First-principles data

DFT-r2SCAN predicts that GeP2 [Pbam] has a net magnetization of 0.00 μB per atom.
DFT-r2SCAN gives PaCoAs2 [P4/nmm] (remark: the magnetic order is undecided) a net magnetization of 0.20 μB per atom.
DFT-PBEsol gives half-Heusler HfPtGe [F-43m] (+1.6% uniaxial strain along [001]) an incompressibility of 161 GPa.
r2SCAN+rVV10 gives Pb2BiAuTe2S3 [Pmmn] a ΔE_f of -0.44 eV per atom.
rSCAN predicts that ordered Ta0.5Nb0.5C [No. 187] has a calculated E_gap of 0.00 eV.
DFT-r2SCAN gives W3Pt [No. 11] a volumetric mass density of 19.83 g/cm³, an E_compound − E_competing phases of 38 meV atom⁻¹, an E_coh per atom of 7.49 eV per atom and a Fermi-level density of states of 0.50 per eV per atom.
r2SCAN+rVV10 predicts that KBr2Cl [No. 11] has a volumetric mass density of 2.83 g/cm³ and an E_coh per atom of 2.43 eV per atom.
DFT-PBEsol predicts that Cs3KI4 [Pm-3m] has a conduction-band effective mass of 0.35 mₑ.
DD-r2SCANH with spin-orbit coupling predicts that potassium germanium bromide (KGeBr3) [No. 161] has a calculated E_gap of 3.00 eV.
r2SCAN+rVV10 gives Li3LuBr6 [No. 5] a volumetric mass density of 4.47 g/cm³, an E_compound − E_competing phases of 1 meV atom⁻¹ and an E_coh per atom of 3.70 eV per atom.
DFT-r2SCAN predicts that EuNb4O6 [No. 123] has a volumetric mass density of 7.33 g/cm³, an E_compound − E_competing phases of 12 meV atom⁻¹, an E_coh per atom of 6.71 eV per atom and a Fermi-level density of states of 0.23 per eV per atom.
DFT-r2SCAN gives W2FeCoSi2 [No. 40] a volumetric mass density of 12.14 g/cm³, an E_coh per atom of 6.06 eV per atom and a Fermi-level density of states of 0.51 per eV per atom.
r2SCAN+D4 gives gallium monofluoride (GaF) [No. 129] a ΔE_f of -1.63 eV per atom.
DFT-r2SCAN predicts that CaFe5As3 [No. 11] has a ΔE_f of -0.32 eV per atom.
DFT-r2SCAN gives stannite-type CuMn2InSe4 [I-42m] a highest hole effective mass in any crystal direction of 3.17 mₑ, an energy separation to the next band at the valence band maximum of 0.04 eV, a minimum energy separation to the next conduction band for states near the CBM of 1.01 eV, a smallest energy separation to the next band among states near the valence band maximum of 0.00 eV, an absolute CBM offset between spin channels of 0.00 eV and an energy separation between the VBM and the opposite-spin valence band edge of 0.00 eV.
DFT-r2SCAN gives copper gallium telluride (CuGaTe2) [No. 33] a ΔE_f of -0.34 eV per atom. Experiment gives CuGaTe2 (I-42d) a formation enthalpy of -168.2 kJ/mol.
DFT-r2SCAN gives CsAc(CO3)2 [No. 166] a net magnetization of 0.00 μB per atom.
DFT-HSE06 gives Cs2ZnSiTe4 [No. 5] a calculated E_gap of 2.34 eV.
CHGNet 0.3.0 (machine-learned potential) predicts that cubic titanium hydride has a frequency of the lowest Γ-point optical mode (negative values denote imaginary frequencies) of 599.8 cm^-1.
DFT-r2SCAN predicts that LaPdPt2Au2 [Cmmm] has a net magnetization of 0.00 μB per atom.
DFT-r2SCAN predicts that BaZrN2 [No. 129] has an atomic volume of 18.3 A^3/atom.
rev-vdW-DF2 predicts that scandium chloride (ScCl3) [No. 148] has a volumetric mass density of 2.45 g/cm³ and an E_compound − E_competing phases of -368 meV atom⁻¹. As measured, it has a density of 2.39 g/cm³ (rhombohedral, 298 K, X-ray density).
DFT-r2SCAN gives Cs3CuZrS4 [No. 4] an atomic volume of 34.0 A^3/atom.
optB88-vdW gives ordered ThNBr0.5Cl0.5 [No. 99] (superlattice with a 1 + 1 repeat) a conduction-band effective mass of 0.73 mₑ.